Computed values

Nb3Si2 (P4/mbm) was studied in DFT-r2SCAN, where its SC gap equals 0.78 meV, its relative width of the superconducting gap distribution equals 39 %, its London length λ_L equals 62 nm, its superconducting coherence length equals 63 nm, its phonon-enhanced Sommerfeld coefficient equals 13 mJ/(K² mol of formula units) and its total DOS at the Fermi level (both spins) equals 0.66 per eV per atom.
Within DFT-HSE06, SrSc3(BO3)4 (#155) is found to have a calculated spin-resolved band gap (one channel) of 6.72 eV.
Within DFT-r2SCAN, Ba2MgGa3 (#8) is found to have a Ba-5d N(E_F) per eV per Ba atom of 0.57, a Ga-4s N(E_F) per eV per Ga atom of 0.024 and a Ga-4p N(E_F) per eV per Ga atom of 0.61.
Hf2ZnGa (#38) was studied in PET-OMat-S (machine-learned potential), where its average volume per atom equals 19 Å³/atom.
SnN2Te2 (#12) was studied in r2SCAN+rVV10, where its electric field gradient (EFG) V_zz at tin nuclei equals -0.33 ×10²¹ V/m², its Sn-site field-gradient asymmetry parameter equals 0.38, its electric field gradient (EFG) V_zz at nitrogen nuclei equals -11.5 ×10²¹ V/m², its N-site field-gradient asymmetry parameter equals 0.01, its absolute value of eQV_zz/h at the nitrogen nucleus equals 5.66 MHz and its highest nuclear quadrupole resonance frequency of nitrogen equals 4.25 MHz.
Within DFT-r2SCAN, Ca2Pt4InGa3 (#115) is found to have a perceptual lightness L* of 86, a color coordinate a* of -4, a CIELAB yellow-blue coordinate b* of 14 and a colour coordinate C* (CIELAB) of 15.
Within PET-OMat-S (machine-learned potential), CdZn2S3 (#9) is found to have a formation energy per atom of -0.8 eV/atom.
Within DFT-r2SCAN, Ce3ThU2N6 (#12) is found to have a first-neighbor distance r(U–N) of 2.37 Å, a first-neighbor distance r(Th–N) of 2.52 Å and a first-neighbor distance r(Ce–N) of 2.53 Å.
KNdTe2 (#166) was studied in DFT-PBEsol, where its largest local magnetic moment (spin contribution) equals 2.985 μ_B.
TlCuPSe3 (#14) was studied in DFT-r2SCAN, where its n(Tl 6s) per atom summed over filled states equals 1.9, its centroid of the occupied Tl 6s PDOS (E_VBM = 0) equals -4.69 eV, its n(Tl 6p) per atom summed over filled states equals 0.9, its n(Cu 3d) per atom summed over filled states equals 9.7, its centroid of the occupied Cu 3d PDOS (E_VBM = 0) equals -1.54 eV and its n(P 3p) per atom summed over filled states equals 3.0.
Within DFT-r2SCAN, HfAgAu6 (C2/m) is found to have an Au–Au nearest-neighbor distance of 2.87 Å, a first-neighbor distance r(Hf–Au) of 2.90 Å and a first-neighbor distance r(Ag–Au) of 2.92 Å.
Within DFT-r2SCAN, Ti5NbRh6 (Immm) is found to have a bulk modulus of 212 GPa.
Na2WF7 (#15) was studied in r2SCAN+U, where its calculated min. direct gap equals 2.06 eV and its calculated band gap including spin-orbit coupling equals 2.02 eV.
Within r2SCAN shifted to the HSE06 gap, CuZn4(TeO3)4Cl2 (#2) is found to have a n at 589 nm along the indicatrix axis 54° from the crystallographic c axis of 1.84, a n at 589 nm along the indicatrix axis 37° from the crystallographic c axis of 1.92 and a n(589 nm) at 22° from the a axis of 1.95.
Within r2SCAN+rVV10, In2Te3 (Cm) is found to have a centroid of the occupied Te 5p PDOS (E_VBM = 0) of -2.24 eV.
W3Co2Al (P4/mmm) was studied in DFT-r2SCAN, where its average volume per atom equals 14 Å³/atom.
Within DFT (LDA), LiCl (Pm-3m) is found to have a mean electronic dielectric constant ε_∞ of 3.306, a static refractive index n(0) averaged over directions of 1.818 and a signed birefringence (n_ε − n_ω) of 0.000. When LiCl (Fm-3m) is measured, the refractive index is 1.662 (at 589 nm, 298 K). When LiCl (NaCl type, Fm-3m) is measured, the electronic permittivity is 2.7 (infrared reflectivity oscillator fit).
Within r2SCAN+U, LiSrPuCl6 (#163) is found to have an average volume per atom of 28 Å³/atom.
Within DFT-r2SCAN, Ag3SnF7 (#8) is found to have a formation energy per atom of -1.9 eV/atom.
NaLiPbGeBr3Cl3 (R3) (1 + 1 superlattice) was studied in DFT-PBEsol (remark: doubtful), where its electron band mass equals 0.84 mₑ.
Within r2SCAN+rVV10, ZnRh2Te4 (Fd-3m) (remark: without LO-TO splitting) is found to have a highest phonon wavenumber at q = 0 (without LO–TO splitting) of 232 cm⁻¹.
CaWON2 (#26) was studied in DFT-HSE06, where its calculated band-gap energy equals 2.4 eV.
Li2WO4-IV (C2/c) (at 300 K) was studied in DFT-r2SCAN, where its κ_ph equals 4.2 W/(m K), its monoisotopic lattice thermal conductivity equals 4.3 W/(m K), its lattice thermal conductivity at a grain size of 100 nm equals 3.3 W/(m K), its thermal diffusivity α (lattice only) equals 1.4 mm²/s, its isochoric heat capacity Cv equals 2.96 MJ/(m³ K) and its specific-heat-weighted anharmonic phonon linewidth in percent of frequency equals 3.7.
Sn7GeO16 (#71) was studied in DFT-r2SCAN, where its average volume per atom equals 12 Å³/atom.